With r²SCAN+rVV10, we obtain for CrUO₅(SO₄) (P1̄) a unit cell volume (24 atoms) of 346.6 Å³.
Calculations on BiSbS3 (C2) with CHGNet 0.3.0 (machine-learned potential) (remark: doubtful: it relaxed to a cell whose proportions differ from the given one's by over 8%) yield a cell volume (20 atoms) of 525.4 Å³.
With GGA-PBEsol, we obtain for MgZnAl₄O₈ (F4̄3m) a unit cell volume of 531.7 Å³ and a number of formula units Z of 4.
With PET-OMat-S (machine-learned potential), we obtain for Mn₆CN₂ (P3̄1m) a unit-cell volume (Z = 1) of 88.21 Å³.
With r²SCAN, we obtain for Y₄LaIn₃O₁₂ (P1̄) a unit cell volume of 275.3 Å³ and a number of atoms in the cell of 20.
With DFT-LDA, we obtain for wurtzite aluminium phosphide a unit cell volume (4 atoms) of 80.04 Å³ and a volume per atom of 20.01 Å³.
With GGA-PBE, we obtain for LaB6 (Pm-3m) a volume of the conventional unit cell of 71.76 Å³, a number of atoms in the cell of 7 and a volume per atom of 10.25 Å³.
Calculations on Fe₆Co₃SiGe₂ (C2/m) with r²SCAN yield a unit-cell volume (Z = 2) of 286.3 Å³.
With HSE, we obtain for NaAcPb₂S₄ (I4̄m2) a volume of the conventional unit cell (Z = 2) of 426.6 Å³ and a volume per atom of 26.66 Å³.
Calculations on AlSiSe₃ (P3̄1m) with r²SCAN+rVV10 yield a unit-cell volume of 228.0 Å³ and a number of atoms in the cell of 10.
With r²SCAN+rVV10, we obtain for GaAlS₃ (Cm) a cell volume (Z = 2) of 213.9 Å³.
Calculations on RhNiCuAl (P4mm) with MACE-MPA-0 (machine-learned potential) (remark: doubtful: it relaxed to a cell whose proportions differ from the given one's by over 8%) yield a unit-cell volume (4 atoms) of 50.87 Å³.
Calculations on ordered Ta₀.₅Nb₀.₅N (P4/mmm) with PET-OMat-S (machine-learned potential) yield a volume of the unit cell (4 atoms) of 43.70 Å³.
Calculations on SrCaFe₄As₄ (Cmmm) with GGA-PBEsol yield a unit cell volume of 329.3 Å³ and a number of formula units Z of 2.
Calculations on FeHg₂F₆ (P3̄m1) with PBE+U yield a cell volume V of 449.0 Å³, a number of formula units Z of 3 and a volume per atom of 16.63 Å³.
Calculations on Ti₄Nb₃Pt₂ (P3̄m1) with GGA-PBEsol yield a cell volume V of 142.3 Å³, a number of formula units Z of 1 and a volume per atom of 15.81 Å³.
Calculations on Th₂CAs (P6₃/mmc) with r²SCAN+rVV10 yield a conventional cell volume of 185.5 Å³, a number of formula units Z of 2 and a volume per atom of 23.19 Å³.
With r²SCAN, we obtain for MgLaAgP₂ (P3m1) a unit-cell volume (5 atoms) of 110.2 Å³.
Calculations on C6H3B3F9K3 (P-1) with r²SCAN+rVV10 yield a cell volume V (Z = 2) of 605.3 Å³.
Calculations on ordered Ta₀.₂₅Nb₀.₇₅Co₂Ga (Pm3̄m) with GGA-PBEsol yield a volume of the unit cell (16 atoms) of 203.1 Å³ and a volume per atom of 12.69 Å³.
With r²SCAN, we obtain for Rb₃MgH₅ (Immm) a volume of the unit cell (18 atoms) of 348.1 Å³.
Calculations on RbTa(PO4)2 (R-3) with r²SCAN yield a unit cell volume (hexagonal axes) of 559.1 Å³ and a number of atoms in the cell of 36.
Calculations on PbHfCSe (P3m1) with rev-vdW-DF2 yield a volume of the unit cell (4 atoms) of 90.06 Å³.
Calculations on Li₂HfMoO₆ (C2) with PET-OMAD-S (machine-learned potential) yield a unit cell volume (Z = 2) of 241.0 Å³.
With r²SCAN, we obtain for Cu₄O (Pmma) a unit cell volume (10 atoms) of 116.7 Å³.
Calculations on CsVSSe₂ (P1̄) with GGA-PBEsol yield a unit cell volume of 280.2 Å³, a number of atoms in the cell of 10 and a volume per atom of 28.02 Å³.
With r²SCAN+rVV10, we obtain for LaPTe (Pnma) a volume of the conventional unit cell of 327.5 Å³ and a number of atoms in the cell of 12.
With PBE+D3(BJ), we obtain for gold monoiodide (P4₂/ncm) a volume of the conventional unit cell of 251.2 Å³ and a number of formula units Z of 4.
With r²SCAN, we obtain for Cs₂N₃I (P4/mbm) a conventional cell volume (12 atoms) of 366.4 Å³.
Calculations on titania (Pm3̄m) with r²SCAN yield a volume of the unit cell of 528.5 Å³, a number of atoms in the cell of 39 and a volume per atom of 13.55 Å³.
Calculations on Rh2O3(II)-type aluminum oxide with MACE-MPA-0+D3(BJ) (machine-learned potential) yield a unit-cell volume of 167.5 Å³ and a number of formula units Z of 4.
Calculations on manganese(II) tungstate (P1̄) with GGA-PBEsol (remark: not the ground state; doubtful: it relaxed to a cell whose proportions differ from the given one's by over 8%) yield a volume of the unit cell (Z = 2) of 134.2 Å³.